Calculated properties

Co2Pt2Cu3 in I4mm | DFT (PBEsol) | total magnetic moment per atom 0.58 Bohr magnetons per atom
La2Ru2I in P63/mmc, Ru-99 Moessbauer spectrometry | r2SCAN+rVV10 | δ(Ru) relative to metallic Ru 0.33 mm/s | quadrupole coupling eQV_zz at the Ru site 0.39 mm/s | V_zz(Ru) 5.05 ×10²¹ V/m² | EFG asymmetry (Ru) 0.00
Fe2SbBr8 in C2/m | r2SCAN+U+rVV10 | avg. Bader vol. (Fe) 13.7 Å3 | avg. Bader vol. (Sb) 19.4 Å3 | avg. Bader vol. (Br) 37.1 Å3
KPu2F11 in Ibam | r2SCAN+U | distance to the convex hull 0.0 meV atom⁻¹ | D_calc 4.45 g/cc